Re3CdGe2 in P6/mmm, hexagonal
functional: MACE-MPA-0 (machine-learned potential)
cell volume (Z = 1): 109.2 Å³
volume per atom: 18.20 Å³

antifluorite Mg2Si
functional: r2SCANh
cell volume (12 atoms): 253.9 Å³

Rb2LiMoCl6 in Fm-3m, cubic
functional: r2SCAN+U+rVV10
cell volume (Z = 4): 995.2 Å³

TiRe3S6Te2 in P3m1, trigonal
functional: HSE06+D3(BJ)
remark: doubtful
cell volume (Z = 1): 219.4 Å³

RbLi2Sb in R-3m, rhombohedral
functional: PET-MAD-S 1.6 (machine-learned potential)
cell volume (hexagonal axes): 361.4 Å³
number of formula units Z: 3

perite PbBiO2Cl
functional: LDA
cell volume: 367.8 Å³
number of atoms in the cell: 20

InAl2P3 in Cmc2_1, orthorhombic
functional: HSE06
cell volume (Z = 4): 528.7 Å³
volume per atom: 22.03 Å³

C15 TaV2 in Fd-3m, cubic
functional: HSE06
cell volume: 353.8 Å³
number of formula units Z: 8

Ag2ZnSiSTe3 in Cm
functional: TM
cell volume: 422.7 Å³
number of formula units Z: 2
volume per atom: 26.42 Å³

PdSi6 in P21/m
functional: r2SCAN
cell volume: 1042 Å³
number of formula units Z: 8

AuAlSi2 in Cmc2_1, orthorhombic
functional: r2SCAN
cell volume (Z = 40): 3027 Å³

Cs2BaZn2Se4 in C2/m, monoclinic
functional: PBEsol
cell volume: 575.9 Å³
number of atoms in the cell: 18

Pd2CdPb in Fm-3m
functional: r2SCAN+rVV10
cell volume (Z = 4): 290.6 Å³

Cu2CoSe3 in Cm, monoclinic
functional: r2SCAN+rVV10
cell volume (48 atoms): 918.2 Å³

Ba2AgCuS4 in P4/mmm, tetragonal
functional: PBEsol
cell volume: 193.3 Å³
number of formula units Z: 1

VMoN2 in P-6m2, hexagonal
functional: MACE-MPA-0 (machine-learned potential)
cell volume (8 atoms): 76.06 Å³